Simulation summary

formula; space group; method; energy above hull [meV/atom]; cohesive energy [eV/atom]; states at Fermi level [per eV per atom]; unenhanced Sommerfeld coefficient [mJ/(mol K²)]; density [g/cm³]; formation energy with spin-orbit coupling [eV/atom]
Hf2Ta4C3P3; No. 15; r²SCAN; 14; 7.46; 0.23; 6.5; 12.02; -0.996